CoNb$_4$P [P4/mcc, no. 124] was studied in r2SCAN, where its molar heat capacity at constant volume at 50 K equals 27.0 J/(mol K), its molar heat capacity at constant volume at 100 K equals 81.6 J/(mol K), its molar heat capacity at constant volume at 200 K equals 124.8 J/(mol K), its molar heat capacity at constant volume at 298 K equals 137.4 J/(mol K), its molar heat capacity at constant volume at 600 K equals 146.4 J/(mol K) and its molar heat capacity at constant volume at 1000 K equals 148.8 J/(mol K). Within r2SCAN, Cr$_2$AgS$_4$ [Fd$\bar{3}$m, no. 227] is found to have a molar heat capacity at constant volume at 50 K of 34.3 J/(mol K), a molar heat capacity at constant volume at 100 K of 85.4 J/(mol K), a molar heat capacity at constant volume at 200 K of 140.0 J/(mol K), a molar heat capacity at constant volume at 298 K of 157.5 J/(mol K), a molar heat capacity at constant volume at 600 K of 170.1 J/(mol K) and a molar heat capacity at constant volume at 1000 K of 172.9 J/(mol K). Al$_9$Co$_2$ [P2$_1$/c, no. 14] was studied in r2SCAN, where its molar heat capacity at constant volume at 50 K equals 28 J/(mol K), its molar heat capacity at constant volume at 100 K equals 110 J/(mol K), its molar heat capacity at constant volume at 200 K equals 207 J/(mol K), its molar heat capacity at constant volume at 298 K equals 240 J/(mol K), its molar heat capacity at constant volume at 600 K equals 265 J/(mol K) and its molar heat capacity at constant volume at 1000 K equals 271 J/(mol K). GaO [P41212] was studied in r2SCAN, where its molar heat capacity at constant volume at 50 K equals 7.6 J/(mol K), its molar heat capacity at constant volume at 100 K equals 18.4 J/(mol K), its molar heat capacity at constant volume at 200 K equals 31.8 J/(mol K), its molar heat capacity at constant volume at 298 K equals 38.8 J/(mol K), its molar heat capacity at constant volume at 600 K equals 46.4 J/(mol K) and its molar heat capacity at constant volume at 1000 K equals 48.6 J/(mol K). Within r2SCAN, Ga$_2$BiS$_4$ [P4/nnc, no. 126] is found to have a molar heat capacity at constant volume at 50 K of 49.0 J/(mol K), a molar heat capacity at constant volume at 100 K of 94.5 J/(mol K), a molar heat capacity at constant volume at 200 K of 142.1 J/(mol K), a molar heat capacity at constant volume at 298 K of 158.2 J/(mol K), a molar heat capacity at constant volume at 600 K of 170.1 J/(mol K) and a molar heat capacity at constant volume at 1000 K of 172.9 J/(mol K). Within r²SCAN+U, V$_3$MnO$_8$ [Cm, no. 8] is found to have a molar heat capacity at constant volume at 50 K of 23 J/(mol K), a molar heat capacity at constant volume at 100 K of 80 J/(mol K), a molar heat capacity at constant volume at 200 K of 174 J/(mol K), a molar heat capacity at constant volume at 298 K of 223 J/(mol K), a molar heat capacity at constant volume at 600 K of 275 J/(mol K) and a molar heat capacity at constant volume at 1000 K of 290 J/(mol K). AlSr$_2$SbTe$_5$ [Cmc2$_1$, no. 36] was studied in r²SCAN+rVV10, where its molar heat capacity at constant volume at 50 K equals 118.8 J/(mol K), its molar heat capacity at constant volume at 100 K equals 178.2 J/(mol K), its molar heat capacity at constant volume at 200 K equals 208.8 J/(mol K), its molar heat capacity at constant volume at 298 K equals 216.9 J/(mol K), its molar heat capacity at constant volume at 600 K equals 222.3 J/(mol K) and its molar heat capacity at constant volume at 1000 K equals 224.1 J/(mol K). Within r2SCAN, ZnBaO$_2$ [Pnma, no. 62] is found to have a molar heat capacity at constant volume at 50 K of 23.2 J/(mol K), a molar heat capacity at constant volume at 100 K of 48.4 J/(mol K), a molar heat capacity at constant volume at 200 K of 75.6 J/(mol K), a molar heat capacity at constant volume at 298 K of 86.8 J/(mol K), a molar heat capacity at constant volume at 600 K of 96.0 J/(mol K) and a molar heat capacity at constant volume at 1000 K of 98.4 J/(mol K). RhCrAlO$_6$ [P4$_2$nm, no. 102] was studied in r2SCAN, where its molar heat capacity at constant volume at 50 K equals 8.1 J/(mol K), its molar heat capacity at constant volume at 100 K equals 41.4 J/(mol K), its molar heat capacity at constant volume at 200 K equals 113.4 J/(mol K), its molar heat capacity at constant volume at 298 K equals 157.5 J/(mol K), its molar heat capacity at constant volume at 600 K equals 203.4 J/(mol K) and its molar heat capacity at constant volume at 1000 K equals 216.9 J/(mol K). Within r2SCAN, NbSnScO$_6$ [P4$_2$nm, no. 102] is found to have a molar heat capacity at constant volume at 50 K of 18.0 J/(mol K), a molar heat capacity at constant volume at 100 K of 61.2 J/(mol K), a molar heat capacity at constant volume at 200 K of 131.4 J/(mol K), a molar heat capacity at constant volume at 298 K of 169.2 J/(mol K), a molar heat capacity at constant volume at 600 K of 207.0 J/(mol K) and a molar heat capacity at constant volume at 1000 K of 217.8 J/(mol K). HgC$_4$N$_2$H$_4$Cl$_2$ [C2/m, no. 12] was studied in r²SCAN+rVV10, where its molar heat capacity at constant volume at 50 K equals 56 J/(mol K), its molar heat capacity at constant volume at 100 K equals 98 J/(mol K), its molar heat capacity at constant volume at 200 K equals 131 J/(mol K), its molar heat capacity at constant volume at 298 K equals 159 J/(mol K), its molar heat capacity at constant volume at 600 K equals 225 J/(mol K) and its molar heat capacity at constant volume at 1000 K equals 268 J/(mol K). Within r2SCAN, YLiS$_2$ [R$\bar{3}$m, no. 166] is found to have a molar heat capacity at constant volume at 50 K of 18.8 J/(mol K), a molar heat capacity at constant volume at 100 K of 54.0 J/(mol K), a molar heat capacity at constant volume at 200 K of 83.6 J/(mol K), a molar heat capacity at constant volume at 298 K of 92.0 J/(mol K), a molar heat capacity at constant volume at 600 K of 97.6 J/(mol K) and a molar heat capacity at constant volume at 1000 K of 99.2 J/(mol K).